| compound | symmetry | case | theory | log10 of Li's tracer diffusion coefficient (or its upper limit) at 600 K with 2% of its sites empty, in dynamics under a universal potential [cm²/s] | log10 of Li's ionic conductivity (or its upper limit) at 600 K with 2% of its sites empty, in dynamics under a universal potential [S/cm] | activation energy of Li's diffusion with 2% of its sites empty, in dynamics under a universal potential [eV] |
|---|---|---|---|---|---|---|
| Y2LiRbO4 | P2/m, No. 10 | element: Li, temperature: 600, vacancies: 2 | PET-MAD, by classical dynamics | -5.51 | -0.97 | 0.30 |